First-principles data

PET-OMat-S+D3(BJ) (machine-learned potential) predicts that K2HgBr3Cl (Cm) has an incompressibility of 18 GPa. r2SCAN meta-GGA predicts that intermetallic CoGa₂Al₆ (P6̄2m, #189) has an incompressibility of 86 GPa. r²SCAN+rVV10 gives Na₂N₂O₃ (P1̄, #2) an incompressibility of 44 GPa. r2SCAN meta-GGA predicts that Na₂Si₂S₅ (Cmcm, #63) has an incompressibility of 21 GPa. r2SCAN meta-GGA gives the zirconium niobium carbide Zr₅NbC₆ (C2/m, #12) an incompressibility of 244 GPa. DFT (PBEsol) predicts that YNiRh (P-6m2) has an incompressibility of 125 GPa. r²SCAN+rVV10 predicts that Au2BiSb2 (R-3m) has an incompressibility of 75 GPa. r2SCAN meta-GGA gives intermetallic Nb₁₂Rh₃Ir (Pmmm, #47) an incompressibility of 218 GPa.